First-principles data

Calculations on Ga2TeS (P4/mmm, tetragonal) with DFT (LDA) yield a cell volume V of 83.45 Å³ and a number of formula units Z of 1.
Calculations on ordered Sn0.4Si0.1Ge0.5 (Imm2, orthorhombic) with PET-OMAD-S (machine-learned potential) yield a cell volume V (20 atoms) of 539.7 Å³.
Calculations on the Mn-Fe-Ni compound Mn2Fe2Ni3 (R3m, rhombohedral) with DFT-PBEsol yield a cell volume V (hexagonal axes) of 217.3 Å³ and a number of formula units Z of 3.
With DFT-r2SCAN, we obtain for the La-Ru-Sn compound La2RuSn2 (C2/m, monoclinic) a cell volume V (Z = 4) of 550.0 Å³ and a volume per atom of 27.50 Å³.
Calculations on diamond-cubic Ge (Fd-3m) with MACE-MPA-0 (machine-learned potential) yield a cell volume V of 187.1 Å³ and a number of atoms in the cell of 8.
With DFT-PBE, we obtain for the scandium barium copper oxide Sc2Ba2CuO6 (I4/mmm, tetragonal) a cell volume V of 332.8 Å³, a number of atoms in the cell of 22 and a volume per atom of 15.13 Å³.
With DFT-PBE, we obtain for ordered WSi1.5Ge0.5 (Amm2, orthorhombic) a cell volume V of 169.3 Å³, a number of atoms in the cell of 12 and a volume per atom of 14.11 Å³.
Calculations on IrNi3Si4 (Pm) with DFT-r2SCAN yield a cell volume V of 100.8 Å³ and a number of formula units Z of 1.
Calculations on the barium copper sulfide BaCu2S2 (I41/amd, tetragonal) with DFT-r2SCAN yield a cell volume V of 500.0 Å³ and a number of atoms in the cell of 20.
Calculations on CuAu-ordered Ga2PAs with DFT (LDA) yield a cell volume V of 84.65 Å³, a number of formula units Z of 1 and a volume per atom of 21.16 Å³.
With PET-OMat-S (machine-learned potential), we obtain for the V-Mo-Mn compound V5MoMn4 (P4/mmm, tetragonal) a cell volume V (Z = 1) of 124.2 Å³.
Calculations on the titanium platinum nickel silicide Ti2PtNiSi2 (Pmn21, orthorhombic) with SCAN yield a cell volume V (12 atoms) of 163.9 Å³.
With HSEsol, we obtain for the cadmium beryllium sulfide CdBeS2 (I-42d, tetragonal) a cell volume V of 296.3 Å³, a number of formula units Z of 4 and a volume per atom of 18.52 Å³.
With PET-OMAD-S (machine-learned potential), we obtain for ZnGa4As4S (R3m, rhombohedral) a cell volume V (hexagonal axes) of 662.4 Å³ and a number of atoms in the cell of 30.
With DFT-PBEsol, we obtain for the vanadium rhodium carbide V2RhC (R3m, rhombohedral) a cell volume V (hexagonal axes, 12 atoms) of 134.2 Å³.
With DFT (LDA), we obtain for ordered Hf0.5Zr0.5Ge (P4/mmm, tetragonal) a cell volume V of 76.26 Å³, a number of atoms in the cell of 4 and a volume per atom of 19.07 Å³.
With PBE+D3, we obtain for BiCl3 (P-31m) a cell volume V (8 atoms) of 255.9 Å³ and a volume per atom of 31.99 Å³.
With DFT-r2SCAN, we obtain for KCrO2 (R-3m) (remark: not the ground state) a cell volume V (hexagonal axes) of 144.7 Å³ and a number of formula units Z of 3.
Calculations on the magnesium hafnium zirconium nitride MgHf2Zr3N6 (C2/m, monoclinic) with DFT-r2SCAN yield a cell volume V (24 atoms) of 279.1 Å³ and a volume per atom of 11.63 Å³.
With DFT-r2SCAN, we obtain for the La-Ni-Al compound La8NiAl2 (C2/m, monoclinic) a cell volume V (22 atoms) of 660.4 Å³.
With DFT-r2SCAN, we obtain for the Rb-Ba compound Rb3Ba (R-3m, rhombohedral) a cell volume V (hexagonal axes) of 1022 Å³ and a number of formula units Z of 3.
Calculations on La2Cu4GeSbP2 (I212121, orthorhombic) with DFT-r2SCAN yield a cell volume V (Z = 4) of 733.6 Å³ and a volume per atom of 18.34 Å³.
With r2SCAN+rVV10, we obtain for Sr4La2Sb3O2 (I4/mmm, tetragonal) a cell volume V (Z = 2) of 638.9 Å³.
With PET-MAD-S 1.6 (machine-learned potential), we obtain for Pb2Sn4BeCdTe8 (Fmmm, orthorhombic) a cell volume V (Z = 4) of 2002 Å³.